First-principles data

formula & space group & method & result \\
\hline
Ir$_{3}$CaB$_{2}$ & P6/mmm, no. 191 & r²SCAN & plasma frequency 4.17 eV; root-mean-square Fermi velocity 7.30 ×10⁵ m/s; electrical resistivity times electron MFP 21.3 ×10⁻¹⁶ Ω m²; minimum plasma frequency 4.16 eV; largest intraband plasma frequency 4.17 eV; ρλ product along the best axis 20.2 ×10⁻¹⁶ Ω m² \\
Ba2Rh4Sn3Sb & P-4m2 & r²SCAN & plasma frequency 3.24 eV; root-mean-square Fermi velocity 3.85 ×10⁵ m/s; electrical resistivity times electron MFP 20.3 ×10⁻¹⁶ Ω m²; minimum plasma frequency 1.48 eV; largest intraband plasma frequency 3.83 eV; ρλ product along the best axis 14.6 ×10⁻¹⁶ Ω m² \\
Cu$_{2}$Pd$_{9}$V & P4/mmm, no. 123 & r²SCAN & plasma frequency 3.52 eV; root-mean-square Fermi velocity 2.54 ×10⁵ m/s; electrical resistivity times electron MFP 11.9 ×10⁻¹⁶ Ω m²; minimum plasma frequency 2.72 eV; largest intraband plasma frequency 3.86 eV; ρλ product along the best axis 10.0 ×10⁻¹⁶ Ω m² \\
Ti3Bi & Cmcm & r²SCAN & plasma frequency 1.96 eV; root-mean-square Fermi velocity 1.74 ×10⁵ m/s; minimum plasma frequency 1.51 eV; largest intraband plasma frequency 2.41 eV \\
AgAu6Sn2 & C2/m & r²SCAN & plasma frequency 5.80 eV; root-mean-square Fermi velocity 9.07 ×10⁵ m/s; electrical resistivity times electron MFP 14.1 ×10⁻¹⁶ Ω m²; minimum plasma frequency 4.91 eV; largest intraband plasma frequency 6.70 eV; ρλ product along the best axis 10.6 ×10⁻¹⁶ Ω m² \\
HfTaMn & I4mm & r²SCAN & plasma frequency 4.74 eV; root-mean-square Fermi velocity 4.06 ×10⁵ m/s; electrical resistivity times electron MFP 9.73 ×10⁻¹⁶ Ω m²; minimum plasma frequency 3.64 eV; largest intraband plasma frequency 5.20 eV; ρλ product along the best axis 7.88 ×10⁻¹⁶ Ω m² \\
UPtIn & P-62m & r²SCAN & plasma frequency 1.39 eV; root-mean-square Fermi velocity 1.61 ×10⁵ m/s; electrical resistivity times electron MFP 45.5 ×10⁻¹⁶ Ω m²; minimum plasma frequency 1.17 eV; largest intraband plasma frequency 1.49 eV; ρλ product along the best axis 39.1 ×10⁻¹⁶ Ω m² \\
In$_{2}$CuS$_{4}$ & Fd-3m, no. 227 & r²SCAN & plasma frequency 2.16 eV; root-mean-square Fermi velocity 2.55 ×10⁵ m/s; electrical resistivity times electron MFP 28.1 ×10⁻¹⁶ Ω m² \\
RuNiGe$_{4}$ & I4/mcm, no. 140 & r²SCAN & plasma frequency 4.40 eV; root-mean-square Fermi velocity 5.50 ×10⁵ m/s; electrical resistivity times electron MFP 15.3 ×10⁻¹⁶ Ω m²; minimum plasma frequency 3.73 eV; largest intraband plasma frequency 4.70 eV; ρλ product along the best axis 13.7 ×10⁻¹⁶ Ω m² \\
Y4CP & C2/c & r2SCAN+rVV10 & plasma frequency 1.66 eV; root-mean-square Fermi velocity 2.20 ×10⁵ m/s; electrical resistivity times electron MFP 42.3 ×10⁻¹⁶ Ω m²; minimum plasma frequency 1.15 eV; largest intraband plasma frequency 1.98 eV; ρλ product along the best axis 30.5 ×10⁻¹⁶ Ω m² \\
AlSc$_{6}$As$_{2}$Se$_{3}$ & C2/m, no. 12 & r²SCAN & plasma frequency 3.11 eV; root-mean-square Fermi velocity 5.05 ×10⁵ m/s; electrical resistivity times electron MFP 26.6 ×10⁻¹⁶ Ω m²; minimum plasma frequency 2.88 eV; largest intraband plasma frequency 3.28 eV; ρλ product along the best axis 23.8 ×10⁻¹⁶ Ω m² \\
Al$_{3}$Au$_{2}$Sr$_{3}$ & Cmcm, no. 63 & r²SCAN & plasma frequency 3.42 eV; root-mean-square Fermi velocity 4.45 ×10⁵ m/s; electrical resistivity times electron MFP 20.8 ×10⁻¹⁶ Ω m²; minimum plasma frequency 2.38 eV; largest intraband plasma frequency 3.89 eV; ρλ product along the best axis 14.8 ×10⁻¹⁶ Ω m² \\